Calculated properties

| compound | space group | system | method | remark | result |
|---|---|---|---|---|---|
| CuHf₂As₃ | #115 | - | r2SCAN | - | average QTAIM atomic volume of Hf 13.4 Å3; average QTAIM atomic volume of Cu 14.1 Å3; average QTAIM atomic volume of As 22.4 Å3 |
| GaAgGeSe₄ | #82 | ε_[100] = -1.2%, uniaxial | PBEsol | doubtful | orientationally averaged electronic relative permittivity εr,∞ 9.811; static refractive index n(0) averaged over directions 3.132 |
| Si₂CN₄ | #7 | iron dopant on a silicon site, sublattice concentration 1/8 | LDA | doubtful: it includes the strain energy of another functional's geometry | substitution energy 5.7 eV |
| wurtzite cadmium telluride | #186 | - | r2SCAN + spin-orbit coupling | The undoped crystal's own electrons and holes change the coefficient by 10 μV/K or more up to 10¹⁸ per cm³ at 900 K, and the second set's often at heavier doping and lower temperature too. Those values hang on the gap, and on giving electrons and holes the same relaxation time. r2SCAN usually makes a gap too narrow. HSE06 gives these bands a gap of 1.32 eV | number density of carriers of each sign without doping at 600 K 6e+14 cm⁻³; number density of carriers of each sign without doping at 900 K 3.2e+16 cm⁻³ |